Calculated properties

| Compound | Space group | Functional | Result |
|---|---|---|---|
| NiMnSe2 | P4/mmm | r2SCAN+rVV10 | 3d-projected electron count per Ni site in the occupied bands 8.6; barycentre of the filled part of the Ni 3d band referenced to the Fermi energy -2.71 eV; 3d-projected electron count per Mn site in the occupied bands 5.4; barycentre of the filled part of the Mn 3d band referenced to the Fermi energy -2.92 eV; 4p-projected electron count per Se site in the occupied bands 4.9; barycentre of the filled part of the Se 4p band referenced to the Fermi energy -3.60 eV |
| In<sub>2</sub>CuMg<sub>3</sub>Gd<sub>3</sub> | P-62m, No. 189 | r²SCAN | 5s-projected electron count per In site in the occupied bands 1.3; barycentre of the filled part of the In 5s band referenced to the Fermi energy -5.56 eV; 5p-projected electron count per In site in the occupied bands 2.9; barycentre of the filled part of the In 5p band referenced to the Fermi energy -1.50 eV |
| TbBiBr6 | C2 | r2SCAN+rVV10 | 5d-projected electron count per Tb site in the occupied bands 1.7; 6s-projected electron count per Bi site in the occupied bands 2.0; Bi 6s-band center vs. VBM (occupied states) -9.19 eV; 6p-projected electron count per Bi site in the occupied bands 2.0; 4p-projected electron count per Br site in the occupied bands 5.3; Br 4p-band center vs. VBM (occupied states) -1.44 eV |
| TlPb2Cl5 | P21/c | r2SCAN+rVV10 | 3p-projected electron count per Cl site in the occupied bands 5.5; Cl 3p-band center vs. VBM (occupied states) -1.79 eV |